Simulation summary

DFT (r2SCAN) run on hexagonal C2 Ga1 Mg1 V4 (space group P-6m2, No. 187) finished: interband contribution to ε2 at 3 eV = 15, interband contribution to ε2 at 5 eV = 12
DFT (r2SCAN) run on hexagonal As1 In1 N2 Zr4 (space group P-6m2, No. 187) finished: interband contribution to ε2 at 3 eV = 13, interband contribution to ε2 at 5 eV = 7.5